First-principles data

MoCl$_{3}$ in Pm$\bar{3}$m, at p = 1.5 GPa / SCAN (remark: doubtful) / optical extinction coefficient at a wavelength of 193 nm: 1.300